r2SCAN+U run on GaCrTeO6 in P42nm, for T = 300 K finished: 50% thermal conductivity accumulation frequency = 92 cm-1, 90% thermal conductivity accumulation frequency = 187 cm-1
r2SCAN+rVV10 run on Nd3Au3Bi4 in I-43d, for T = 600 K finished: 50% thermal conductivity accumulation frequency = 24 cm-1, 90% thermal conductivity accumulation frequency = 55 cm-1